First-principles data

alpha-Al2O3, substitutional germanium impurity at the aluminum site next to a substitutional magnesium impurity at the aluminum site | HSE (remark: some electrons of Ge_Al–Mg_Al(-3) may be the host's own) | total magnetisation (charge state -3) 1 Bohr magnetons
ZnTe, substitutional chlorine impurity at the tellurium site next to a substitutional nitrogen impurity at the tellurium site | HSE | total magnetisation (charge state 0) 0 Bohr magnetons
HfO2 [Pca21, no. 29], substitutional aluminum impurity at the hafnium site next to a substitutional tantalum impurity at the hafnium site | HSE (remark: some electrons of Al_Hf–Ta_Hf(-6) may be the host's own; Al_Hf–Ta_Hf(-6) may not be converged) | total magnetisation (charge state -6) 0 Bohr magnetons
Si, boron on a lattice site next to a carbon interstitial defect | HSE | total magnetisation (charge state +1) 0 Bohr magnetons | total magnetisation (charge state 0) 1 Bohr magnetons | total magnetisation (charge state -1) 0 Bohr magnetons
h-BN [P63/mmc], B on N's site next to Be on B's site | HSE (remark: B_N–Be_B(+3) may not be converged) | total magnetisation (charge state +3) 0 Bohr magnetons
C [Fd-3m], O on C's site next to S on C's site | HSE (remark: O_C–S_C(0) has rearranged away from the named sites) | total magnetisation (charge state 0) 0 Bohr magnetons
beta-Si3N4 [P63/m], C on Si's site next to interstitial O | HSE (remark: C_Si–O_i(-4) can rearrange into a lower defect; some electrons of C_Si–O_i(-4) may be the host's own; C_Si–O_i(-4) may not be converged; C_Si–O_i can rearrange into a lower defect) | total magnetisation (charge state -4) 0 Bohr magnetons
CuAu-I ordered In0.5Ga0.5As, indium vacancy, alloy with ordered site occupancy | HSE (remark: v_In can rearrange into a lower defect) | total magnetisation (charge state 0) 1 Bohr magnetons | total magnetisation (charge state -1) 2 Bohr magnetons | total magnetisation (charge state -2) 1 Bohr magnetons
rhombohedral LaAlO3, substitutional fluorine impurity at the oxygen site next to a substitutional magnesium impurity at the aluminum site | HSE (remark: a level of F_O–Mg_Al may be missing) | total magnetisation (charge state +2) 2 Bohr magnetons | total magnetisation (charge state +1) 1 Bohr magnetons | total magnetisation (charge state 0) 0 Bohr magnetons
Ge, nitrogen on a lattice site next to tin on a lattice site | HSE | total magnetisation (charge state +1) 0 Bohr magnetons | total magnetisation (charge state 0) 1 Bohr magnetons | total magnetisation (charge state -1) 0 Bohr magnetons
rutile SnO2 [P42/mnm], Nb on Sn's site | HSE | total magnetisation (charge state +1) 0 Bohr magnetons
beta-Ga2O3 [C2/m], Mg on Ga's site next to Mg on Ga's site | HSE | total magnetisation (charge state +1) 3 Bohr magnetons | total magnetisation (charge state 0) 2 Bohr magnetons | total magnetisation (charge state -1) 1 Bohr magnetons | total magnetisation (charge state -2) 0 Bohr magnetons
zinc-blende Si0.5Ge0.5, germanium vacancy next to the germanium vacancy, alloy with ordered site occupancy | HSE (remark: v_Ge–v_Ge(-1) can rearrange into a lower defect) | total magnetisation (charge state -1) 1 Bohr magnetons
alpha-quartz SiO2 [P3221, no. 154], substitutional carbon impurity at the silicon site next to a potassium interstitial defect | HSE (remark: the host may rearrange around C_Si–K_i(-1)) | total magnetisation (charge state -1) 0 Bohr magnetons
InGaZnO4 [P2/m, no. 10], substitutional aluminum impurity at the gallium site next to a substitutional lithium impurity at the zinc site, alloy with ordered site occupancy | HSE | total magnetisation (charge state +1) 2 Bohr magnetons | total magnetisation (charge state 0) 1 Bohr magnetons | total magnetisation (charge state -1) 0 Bohr magnetons
cubic Sc2O3 [Ia-3, no. 206], substitutional silicon impurity at the scandium site next to the scandium vacancy | HSE (remark: the host may rearrange around Si_Sc–v_Sc(+1)) | total magnetisation (charge state +1) 1 Bohr magnetons